At the r2SCAN meta-GGA level, huntite-type YGa3(BO3)4 shows a total magnetization per formula unit of 0.00 Bohr magnetons.

At the r2SCAN meta-GGA level, Zr2(CN2)N2 in P6_3/mmc, #194 shows a net moment per formula unit of 0.00 μB.

According to r2SCAN meta-GGA, CuAu-ordered InGaSb2 has a net magnetic moment of 0.00 μB per formula unit.

At the r2SCAN meta-GGA level, Sc6Cu2In in Immm, #71 (remark: the magnetic order is undecided) shows a magnetic moment of 0.78 μB/formula unit.

At the r2SCAN+rVV10 level, Ba2TiWS6 in P-3m1, #164 (remark: the magnetic order is undecided) shows a magnetic moment of 0.46 μB/formula unit.

According to r2SCAN+U, TlSr2CoO5 in Cmc21 has a net moment per formula unit of 0.00 μB.

At the r2SCAN+rVV10 level, Y2SeS2 in Ibca, #73 shows a magnetic moment per formula unit of 0.00 μB.

According to r2SCAN+rVV10, C14H26NiO6 in P-1 has a net magnetic moment of 2.00 μB per formula unit.